crystal, symmetry, method, distance to the next valence band [eV]
CsV(PO4)2, C2/m, r²SCAN, 0.17
H1 La1 Li1 Sb1, P4/nmm, r²SCAN, 0.47
C20H24Cl2N8Ru, I4, r²SCAN+rVV10, 0.00
AgAlSeS, I212121, r²SCAN, 0.12
BiGaO3, Pcca, r²SCAN, 0.09
Ho1 Pm3 S8 Tl4, R-3m, r²SCAN+rVV10, 0.64
Ba4 H1 I1 N2, R-3m, r²SCAN+rVV10, 0.03
Ca1 Mg2 Sb2, P-3m1, r²SCAN+rVV10, 0.09
Bi1 Ca1 F1 O2, P2_1/m, r²SCAN, 0.64
Bi1 K5 O5, C2/c, r²SCAN, 0.00
Ba1 Se2 Zn1, Pnma, r²SCAN+rVV10, 0.00
La1 P1 S1, Pnma, r²SCAN, 0.00